Simulation summary

compound, space group, method, result
YFeGe3, Cmmm, DFT-PBE, conventional cell volume (Z = 4) 372.0 Å³; volume per atom 18.60 Å³
Hf2CCl2, P-3m1, r²SCAN+rVV10, unit-cell volume (Z = 1) 88.55 Å³; volume per atom 17.71 Å³
ordered Ga1.5Al0.5S3, Cm, DFT-PBE, conventional cell volume (20 atoms) 392.8 Å³
Ag2SiTe3, Imm2, r²SCAN+rVV10, volume of the unit cell (Z = 2) 359.3 Å³